Formula & Space group & System & Functional & Surface electron affinity χ [eV] \\
\hline
TeSe2 & R-3m & (0001) surface, ending in Se over Te, from the bulk band edges & HSE06 & 5.11 \\